Calculated properties

At the r2SCAN+rVV10 level, BaAgPuS3 (Cmcm) shows a Pu 5f-band center vs. VBM (occupied states) of -0.88 eV, an electron occupation of the 3p subshell per sulfur atom of 4.9 and a S 3p-band center vs. VBM (occupied states) of -3.27 eV. According to r2SCAN meta-GGA, Cu2ZrTeSe2 (C2/m) has a Te 5p-band center vs. VBM (occupied states) of -3.65 eV, an electron occupation of the 4p subshell per selenium atom of 4.6 and a Se 4p-band center vs. VBM (occupied states) of -3.64 eV. According to r2SCAN+rVV10, RbAuNpSe3 (Cmcm) has a Np 5f-band center vs. VBM (occupied states) of -0.84 eV, an electron occupation of the 4p subshell per selenium atom of 4.6 and a Se 4p-band center vs. VBM (occupied states) of -2.35 eV. According to r2SCAN+rVV10, ZnIn2Te2S2 (C2) has a Te 5s-band center vs. VBM (occupied states) of -10.84 eV, an electron occupation of the 5p subshell per tellurium atom of 4.5, a Te 5p-band center vs. VBM (occupied states) of -2.31 eV, an electron occupation of the 3p subshell per sulfur atom of 4.8 and a S 3p-band center vs. VBM (occupied states) of -2.99 eV. According to r2SCAN+rVV10, TlCdBr3 (Pnma) has a Br 4p-band center vs. VBM (occupied states) of -1.92 eV. According to r2SCAN meta-GGA, α-Li2MnSnS4 has a S 3p-band center vs. VBM (occupied states) of -2.18 eV. According to r2SCAN+rVV10, Cs2TlBr5 (Pnma) has a Br 4p-band center vs. VBM (occupied states) of -1.30 eV. According to r2SCAN meta-GGA, CuGaSeS (Cc) has a Se 4p-band center vs. VBM (occupied states) of -3.80 eV, an electron occupation of the 3p subshell per sulfur atom of 4.7 and a S 3p-band center vs. VBM (occupied states) of -4.45 eV.